Computed values

r2SCAN gives Ag2CrO4 [Pnma] an electron density of states mass of 14 m_e, an effective density of conduction states at 300 K of 1.4e+21 per cm³, a distance to the next conduction band of 0.00 eV, a hole mass of 5.9 m_e, a hole density of states mass of 5.2 m_e and an effective density of valence states at 300 K of 3e+20 per cm³.
r2SCAN predicts that NaCoHfS3 [P21/m, No. 11] has a formation energy of -1.4 eV per atom.
r2SCAN gives Hf8C5N3 [R-3m] a volume of 12 Å³ per atom.
r2SCAN gives Cu2Al2SeS3 [C2, No. 5] a bulk modulus of 84 GPa.
r2SCAN gives La12AlGe5 [Immm, No. 71] a mean Bader charge (La) of 0.85 e, a mean Bader charge (Al) of -2.04 e and a mean Bader charge (Ge) of -1.62 e.
r2SCAN+rVV10 gives amorphous Ge13Se57S30 (at.%) (remark: a learned potential made the glass; this method failed its lab check; its conductivities tend to be low) a Allen-Feldman thermal conductivity at 300 K of 0.126 W/(m K) and a thermal diffusivity at 300 K of 0.0975 mm²/s.
r2SCAN predicts that Rh2MoGa [P4/mmm, No. 123] has a wavelength (dip in reflectance) of 440 nm and a reflectance (dip in reflectance) of 55 %.
r2SCAN predicts that ZrCoRhAl [F-43m, No. 216] has a bulk modulus of 173 GPa.
r2SCAN gives NbRh5 [Cmmm, No. 65] a mean Bader charge (Nb) of 1.52 e and a mean Bader charge (Rh) of -0.30 e.
r2SCAN+rVV10 gives Rb2OsCl6 [I4/mmm] a net magnetic moment of 0.0 μB per atom.
a learned potential predicts that amorphous Ge8Si14As31Se47 (at.%) has a density of 3.834 g/cm³, a number density of 32.945 atoms/nm³ and a mean coordination of 2.757.
PBEsol predicts that Mg2Au4Se3S5 [P1, No. 1] (remark: doubtful) has a static dielectric constant of 23.
r2SCAN predicts that Ag5Zn [P-62m, No. 189] (remark: metallic, and in good metals electrons carry most of the heat) has a bulk over shear modulus of 3.82, a longitudinal sound speed of 3.75 km/s, a transverse sound speed of 1.65 km/s, a mean sound speed of 1.86 km/s, a Debye temperature of 217 K and a minimum lattice thermal conductivity of 0.60 W/(m K).
r2SCAN+rVV10 predicts that R-3m RbSmO2(10-14) on P4mm BaTiO3(110) has a work of separation of 0.660 J/m², a shortest distance across of 2.35 Å and an interface dipole of -1.07 eV.
r2SCAN predicts that CaTi4Rh5 [P4/mmm, No. 123] has a colour CIELAB (L*) of 72, a colour CIELAB (a*) of 1, a colour CIELAB (b*) of -7 and a colour CIELAB (C*) of 7.
r2SCAN+rVV10 with HSE06 band edges predicts that Fm-3m Li2Te(111) on Pm-3m BaSnO3(110) has a valence offset (film less substrate) of 2.67 eV and a conduction offset (film less substrate) of 3.01 eV.
r2SCAN+rVV10 gives Y3PTe2 [C2/m, No. 12] a mean Bader charge (Y) of 1.70 e, a mean Bader charge (P) of -2.18 e and a mean Bader charge (Te) of -1.46 e.
r2SCAN predicts that L10 NiPt [P4/mmm, No. 123] has a volume of 13 Å³ per atom.
r2SCAN+U predicts that Fe3GaO4F4 [P1, No. 1] has a bulk modulus of 151 GPa.
HSE06 gives Cu(i) in anti-ReO3 Cu3N a transition level above valence band (+1/0) of 0.85 eV and a transition level below conduction band (+1/0) of 0.02 eV.
r2SCAN gives Ti5Nb2Mo4 [P-1] a width of hyperbolic range of 0.00 eV and a mean interband ε2 from 800 to 2500 nm of 60.
PBEsol gives Li3LuBi2 [P-3m1, No. 164] a volume of 21 Å³ per atom.
r2SCAN predicts that Ba3Pd3Sn [Cmcm] has an elastic constant (C44) of 16.5 GPa, an elastic constant (C55) of 12.6 GPa and an elastic constant (C66) of 16.3 GPa.
r2SCAN predicts that Fe2Co3Ir4 [C2/m, No. 12] has a sizes of spin moments (with spin-orbit coupling, Fe) of 3.15 μB and a net spin moment (with spin-orbit coupling) of 12.44 μB per formula unit.